Computed values

tetragonal calcium thallium nitride (CaTlN) (space group P4/nmm) / hybrid DFT (HSE06) / near-Fermi-level density of states (DOS, window half-width ≈ 0.2 eV) 0.106 states/eV per atom
AlGaP (81.25% Al)/In0.0625Al0.75Ga0.1875As heterojunction, coherently strained to (110)-oriented GaAs / HSE06 + spin-orbit coupling / band offset CBM(In0.0625Al0.75Ga0.1875As) − CBM(Al0.8125Ga0.1875P) 0.287 eV / band offset VBM(Al0.8125Ga0.1875P) − VBM(In0.0625Al0.75Ga0.1875As) -0.424 eV / calculated band gap Eg of Al0.8125Ga0.1875P 2.016 eV / calculated band gap Eg of In0.0625Al0.75Ga0.1875As 1.879 eV
ZrSi2-type titanium digermanide / DFT (r2SCAN) / Vzz(Ti) -0.37 ×10²¹ V/m² / EFG asymmetry parameter η at the Ti site 0.05 / Ti quadrupolar coupling constant CQ (absolute value) 2.23 MHz / highest ν_NQR(Ti) 0.477 MHz
ScRuIn (space group I4mm) / DFT (r2SCAN) / band-gap shift per unit pressure 5.6 meV/GPa / calculated hydrostatic deformation potential of the gap (dE_g/dlnV) -0.68 eV / calculated dE_g^dir/d ln V -0.47 eV / bulk modulus −V(∂P/∂V) 123 GPa